Experimental results

- C6Li: Sommerfeld coefficient (measured) 3.01 mJ/(mol K²)
- Mn2Ga (I4/mmm, polycrystal, tetragonal DO22, fit below 5 K; sample contains unknown impurity): Sommerfeld coefficient (measured) 15.99 mJ/(mol K²)
- ThNi4Al (polycrystal): Sommerfeld coefficient (measured) 13.62 mJ/(mol K²)
- Na (may be partly transformed to hcp): Sommerfeld coefficient (measured) 1.37 mJ/(mol K²)
- MoC0.69 (Fm-3m, α, B1): Sommerfeld coefficient (measured) 4.4 mJ/(mol K²)
- V2AlC (MAX phase): Sommerfeld coefficient (measured) 9.08 mJ/(mol K²)
- YB6 (cubic, normal state, approximate): Sommerfeld coefficient (measured) 3.99 mJ/(mol K²)
- VNi2Al (Heusler): Sommerfeld coefficient (measured) 14.168 mJ/(mol K²)
- Rb (low-temperature linear term, rough value): Sommerfeld coefficient (measured) 2.43 mJ/(mol K²)
- YbCo2Zn20 (Fd-3m, CeCr2Al20 type, approximate, low-temperature heavy-fermion value, zero field): Sommerfeld coefficient (measured) 8050 mJ/(mol K²)
- Mg: Sommerfeld coefficient (measured) 1.34 mJ/(mol K²)
- ZrN (Fm-3m, B1): Sommerfeld coefficient (measured) 2.66 mJ/(mol K²)
- CeAl3: Sommerfeld coefficient (measured) 1500 mJ/(mol K²)
- LaNi2: Sommerfeld coefficient (measured) 12.519 mJ/(mol K²)
- URu2Si2: Sommerfeld coefficient (measured) 120 mJ/(mol K²)
- Ru (from fit below 22 K): Sommerfeld coefficient (measured) 2.59 mJ/(mol K²)